DFT results

According to r2SCAN, Zr2Ta3Fe (No. 194) has an interband part of Im ε(ω) at a photon energy of 3 eV of 17 and an interband part of Im ε(ω) at a photon energy of 5 eV of 11.